First-principles data

Q: What does r2SCAN+rVV10 give for a vertical WSeS/PtSeTe heterostructure of monolayers?
A: The binding energy is 16.0 meV/Å², the spacing is 3.57 Å and the interface dipole is 0.110 eV.

Q: What does r2SCAN+rVV10 give for Y4As3 (R-3m)?
A: The plasma frequency is 1.92 eV, the rms Fermi velocity is 2.86 ×10⁵ m/s, the resistivity times mean free path is 43.9 ×10⁻¹⁶ Ω m², the lowest plasma frequency is 1.63 eV, the highest plasma frequency is 2.04 eV and the resistivity times mean free path along best axis is 39.9 ×10⁻¹⁶ Ω m².

Task: estimate the HSE06 with spin–orbit coupling result for hole carriers in BaY2ZnO5 (Pnma).
Answer: Seebeck coefficient at 300 K (doping 1e+18 per cm³) 578 μV/K, Seebeck coefficient at 300 K (doping 1e+19 per cm³) 382 μV/K, Seebeck coefficient at 300 K (doping 1e+20 per cm³) 198 μV/K and Seebeck coefficient at 300 K (doping 1e+21 per cm³) 57 μV/K

Q: What does r2SCAN give for Ba3LaPt2O9 (C2/c)?
A: The mean Bader charge (Ba) is 1.61 e, the mean Bader charge (La) is 2.08 e, the mean Bader charge (Pt) is 1.64 e and the mean Bader charge (O) is -1.13 e.